Crystal & Symmetry & Functional & Result \\
\hline
Li₄RuSbO₆ & C2, no. 5 & DFT (r2SCAN) & cell volume V (Z = 2) 226.8 Å³; volume per atom 9.450 Å³ \\
CsCu$_{2}$Sb & C2/m & vdW-DF3-opt2 & unit cell volume (Z = 4) 475.2 Å³; volume per atom 29.70 Å³ \\